* Cu3Pt3S8 (space group R-3m): r2SCAN meta-GGA unit-cell volume (hexagonal axes) 758.5 Å³, number of formula units Z 3, volume per atom 18.06 Å³
* ordered Zr0.5Ti0.5NbGe (space group Fmm2): MACE-MPA-0 (machine-learned potential) unit-cell volume (24 atoms) 433.6 Å³, volume per atom 18.07 Å³